Calculated properties

Q: What does r2SCAN give for ZrTi2Ru3 [P4/mmm]?
A: The conventional cell volume (Z = 1) is 92.26 Å³.

Q: What does PET-MAD-S 1.6 (machine-learned potential) give for Ti<sub>2</sub>GeAs<sub>3</sub> [P-4m2, no. 115]?
A: The volume of the unit cell (Z = 1) is 101.3 Å³.

Task: estimate the r2SCAN result for CaFe2O4-type BaHo<sub>2</sub>O<sub>4</sub>.
Answer: unit cell volume 429.0 Å³ and number of formula units Z 4

Q: What does r2SCAN give for AlBAs<sub>2</sub> [P-4m2, no. 115]?
A: The volume of the conventional unit cell (Z = 1) is 72.55 Å³ and the volume per atom is 18.14 Å³.